Formula	Space group	System	Method	Result
Au3In2Ga2	C2/m	-	r2SCAN	resistivity times mean free path along worst axis 17.2 ×10⁻¹⁶ Ω m²
TaNb3V4Al4	Pmm2	under biaxial strain of +0.5% in the (001) plane	r²SCAN+SOC	density of states within about 0.4 eV of the Fermi level 0.816 states/eV per atom; energy relative to the unstrained cell 0.689 meV/atom; mean in-plane stress, positive in tension 1.521 GPa
CsAuGa2	Cmcm	-	r2SCAN	quadrupole coupling size (Ga) 34.0 MHz; highest NQR line (Ga) 17.1 MHz
HfZrCoNi	F-43m	-	r2SCAN	magnetic moment 0.07 μB/atom
WRu3Cu2	P4/mmm	constrained to the WPt3Cu2 lattice	r2SCAN	mean distance to the nearest neighbour 2.663 Å; mean distance from the Ru site to its 12 nearest neighbours 2.713 Å
Be2Ge2AsP3	C2	-	r²SCAN+rVV10	volume 17.9 Å³/atom
Cs5OsO6	C2/m	-	r2SCAN	electron density of states mass 3.9 m_e; effective density of conduction states at 300 K 1.9e+20 per cm³; distance to the next conduction band of its spin 0.01 eV; hole mass 18 m_e; hole density of states mass 12 m_e; effective density of valence states at 300 K 1e+21 per cm³
hexagonal MoSe2(0001)/hexagonal MgTe(10-10) junction	-	-	r²SCAN+rVV10 with HSE06 band edges	valence offset (film less substrate) 0.343 eV; conduction offset (film less substrate) -1.37 eV